compound & symmetry & functional & result \\
\hline
CaInUCl6 & P-31c & r2SCAN+U & separation of the two highest valence bands in the VBM spin channel 0.00 eV; splitting between the highest spin-up and highest spin-down valence states 1.67 eV \\
Eu$_{5}$SiO$_{4}$Cl$_{6}$ & C2/c & r2SCAN & separation of the two highest valence bands in the VBM spin channel 0.00 eV \\
nickel hexachlorostannate (NiSnCl$_{6}$) & P$\bar{3}$1c & r2SCAN+U+rVV10 & separation of the two highest valence bands in the VBM spin channel 0.00 eV \\
KCoMnCl6 & P1 & r2SCAN+U+rVV10 & separation of the two highest valence bands in the VBM spin channel 0.23 eV \\
Ba2CmTaO6 & R-3 & r2SCAN & separation of the two highest valence bands in the VBM spin channel 0.00 eV \\
VMg$_{3}$I$_{8}$ & R$\bar{3}$m & r2SCAN+U+rVV10 & separation of the two highest valence bands in the VBM spin channel 0.00 eV \\
UCeNa$_{2}$Se$_{4}$ & P2/m & r2SCAN+rVV10 & separation of the two highest valence bands in the VBM spin channel 0.00 eV \\
MnAg$_{2}$GeS$_{4}$ & Pna2$_{1}$ & r2SCAN & separation of the two highest valence bands in the VBM spin channel 0.00 eV \\
FeCsAsF$_{6}$ & C2 & r2SCAN+U & separation of the two highest valence bands in the VBM spin channel 1.81 eV; splitting between the highest spin-up and highest spin-down valence states 1.36 eV \\
Ga$_{2}$MnI$_{6}$Cl$_{2}$ & C2/m & r2SCAN+U+rVV10 & separation of the two highest valence bands in the VBM spin channel 0.02 eV \\
calcium copper selenite (CaCu(SeO$_{3}$)$_{2}$) & C2/c & r2SCAN & separation of the two highest valence bands in the VBM spin channel 0.00 eV \\
MnBaO$_{2}$At & Cmcm & r2SCAN+U+rVV10 & separation of the two highest valence bands in the VBM spin channel 0.01 eV \\
TlCrS$_{2}$O$_{8}$ & C2/m & r2SCAN+U & separation of the two highest valence bands in the VBM spin channel 0.04 eV \\
Fe$_{2}$LiRbCl$_{8}$ & C2/m & r2SCAN+U+rVV10 & separation of the two highest valence bands in the VBM spin channel 0.02 eV \\
MnLi$_{2}$F$_{5}$ & C2/c & r2SCAN+U & separation of the two highest valence bands in the VBM spin channel 0.00 eV \\
Ba2BiTcO6 & I4/m & r2SCAN & separation of the two highest valence bands in the VBM spin channel 0.00 eV \\